DFT results

KICl$_{2}$ (R$\bar{3}$m) was studied in LDA, where its volume of the conventional unit cell (hexagonal axes) equals 340.5 Å³ and its number of atoms in the cell equals 12.

Within r2SCAN, hexagonal-diamond Ge (P63/mmc) is found to have a unit-cell volume of 91.26 Å³ and a number of atoms in the cell of 4.